DFT results

According to r²SCAN+D3(BJ), F (space group P63/m) (at 4 GPa) has a lowest zone-center optical phonon frequency (negative if imaginary) of -93.09 1/cm.
At the DFT-r2SCAN level, Hf2TiZn5 (space group I4/mmm) shows a Drude plasma energy ħΩ_p of 3.37 eV, an RMS Fermi velocity of 4.43 ×10⁵ m/s, an interconnect figure of merit ρλ of 20.0 ×10⁻¹⁶ Ω m², a smallest principal plasma frequency of 2.28 eV, a maximum plasma frequency of 3.79 eV and a ρ0λ along the best axis of 15.9 ×10⁻¹⁶ Ω m².
According to DFT-r2SCAN, Sr7W4O19 (space group #12) (remark: has imaginary modes) has a phonon ω_min (imaginary modes negative) of -57 1/cm and a highest lattice vibrational frequency of 889 1/cm.
At the DFT-r2SCAN level, K2MgPbTe4 (space group #121) shows an electron band mass of 0.31 m₀.
At the DFT-r2SCAN level, YInO3 (space group R-3c) shows an average net Bader charge per Y atom of 2.23 e, an average net Bader charge per In atom of 1.96 e and an average net Bader charge per O atom of -1.40 e.
At the r²SCANh, of the electrons alone, at long wavelengths level, orthorhombic lutetium tungstate shows a birefringence of 0.019 and a refractive index of 1.631.
According to DFT-r2SCAN, Zr2MnRh (space group Fm-3m) has a magnetisation μ0M of 0.36 T and a spin polarisation at the Fermi level of -33 %.
According to DFT-r2SCAN, Zr2(PO4)3 (space group #167) has a 4d orbital population per Zr atom (occupied states) of 1.7, an occupied Zr 4d band center relative to the Fermi level of -3.85 eV, a 3p orbital population per P atom (occupied states) of 1.0, an occupied P 3p band center relative to the Fermi level of -4.93 eV, a 2p orbital population per O atom (occupied states) of 4.9 and an occupied O 2p band center relative to the Fermi level of -2.65 eV.